{"formula": "hexagonal yttrium monoselenide (YSe)", "sg": "P6_3/mmc", "xc": "r2SCAN", "luminous transmittance of a 10 nm thick film [%]": 55, "spectral width of the hyperbolic regime [eV]": 0.00, "average interband ε₂ between 800 and 2500 nm": 36}